DFT results

rhombohedral Cd₅SeS₄ [R3m, rhombohedral], vacant Se site by DFT-HSE06 (remark: further charges may be stable) -> transition level above valence band (+2/0) 0.85 eV, transition level below conduction band (+2/0) 0.86 eV
orthorhombic Sn₄Se₃Te [Cmmm, orthorhombic], -1.2% biaxial strain parallel to (010) by mBEEF -> energy relative to the unstrained cell 3.768 meV/atom, mean in-plane stress, positive in tension -1.639 GPa